Computed values

Compound, Symmetry, Method, Result
WCoNiRu, "Pmmm, no. 47", r²SCAN, quadrupole coupling size (Ru) 23.4 MHz; highest NQR line (Ru) 6.63 MHz
CsRbSrI₄, "I4mm, no. 107", r²SCAN+rVV10, quadrupole coupling size (Rb) 5.40 MHz; highest NQR line (Rb) 2.70 MHz; field gradient Vzz (Sr) -1.34 ×10²¹ V/m²; field gradient's asymmetry (Sr) 0.00; quadrupole coupling size (Sr) 9.88 MHz; highest NQR line (Sr) 1.65 MHz
RbMnTiCl₆, "C2/c, no. 15", r²SCAN+U+rVV10, quadrupole coupling size (Mn) 3.91 MHz; highest NQR line (Mn) 1.10 MHz; field gradient Vzz (Ti) 9.00 ×10²¹ V/m²; field gradient's asymmetry (Ti) 0.25; quadrupole coupling size (Ti) 53.7 MHz; highest NQR line (Ti) 11.4 MHz
Na3Sc3RuO8, R-3m, r²SCAN, quadrupole coupling size (Sc) 18.0 MHz; highest NQR line (Sc) 3.83 MHz; field gradient Vzz (Ru) 17.3 ×10²¹ V/m²; field gradient's asymmetry (Ru) 0.85; quadrupole coupling size (Ru) 193 MHz; highest NQR line (Ru) 52.3 MHz
EuNiIO₆, "P312, no. 149", r²SCAN, quadrupole coupling size (I) 26.2 MHz; highest NQR line (I) 7.42 MHz; field gradient Vzz (O) 13.3 ×10²¹ V/m²; field gradient's asymmetry (O) 0.42; quadrupole coupling size (O) 8.25 MHz; highest NQR line (O) 2.40 MHz
NbMnAs2, Pnma, r²SCAN, quadrupole coupling size (Mn) 10.8 MHz; highest NQR line (Mn) 3.21 MHz
Cs₃Bi₂ScS₆, "C2/m, no. 12", r²SCAN+rVV10, quadrupole coupling size (Sc) 4.79 MHz; highest NQR line (Sc) 1.02 MHz
Ba₂BeAs₂, "Ibam, no. 72", r²SCAN+rVV10, quadrupole coupling size (Be) 0.023 MHz; highest NQR line (Be) 0.012 MHz; field gradient Vzz (As) -5.32 ×10²¹ V/m²; field gradient's asymmetry (As) 0.46; quadrupole coupling size (As) 40.0 MHz; highest NQR line (As) 20.7 MHz
TiGeTe, P4/nmm, r²SCAN+rVV10, quadrupole coupling size (Ge) 62.1 MHz; highest NQR line (Ge) 10.3 MHz; field gradient Vzz (Te) -4.80 ×10²¹ V/m²; field gradient's asymmetry (Te) 0.00
HfNb₂C₂, "Immm, no. 71", r²SCAN, quadrupole coupling size (Nb) 88.2 MHz; highest NQR line (Nb) 14.5 MHz; field gradient Vzz (C) -0.56 ×10²¹ V/m²; field gradient's asymmetry (C) 0.02
Sr₂PuVO₆, "P2₁/c, no. 14", r²SCAN+U, quadrupole coupling size (V) 6.27 MHz; highest NQR line (V) 1.34 MHz
VNiIr6, Fmmm, r²SCAN, quadrupole coupling size (Ni) 9.66 MHz; highest NQR line (Ni) 5.14 MHz
Zr₃NiIr₂Zn₂Ga, "Amm2, no. 38", r²SCAN, quadrupole coupling size (Zn) 5.26 MHz; highest NQR line (Zn) 1.57 MHz; field gradient Vzz (Ga) 1.99 ×10²¹ V/m²; field gradient's asymmetry (Ga) 0.48; quadrupole coupling size (Ga) 8.25 MHz; highest NQR line (Ga) 4.28 MHz
Cs₄KNaSb₂, "P6̄m2, no. 187", r²SCAN+rVV10, quadrupole coupling size (Na) 3.69 MHz; highest NQR line (Na) 1.85 MHz
Au₄GaGe, "P4/mmm, no. 123", r²SCAN, quadrupole coupling size (Ge) 1.97 MHz; highest NQR line (Ge) 0.328 MHz
ScCo2Al, Pmma, r²SCAN, quadrupole coupling size (Al) 5.91 MHz; highest NQR line (Al) 1.77 MHz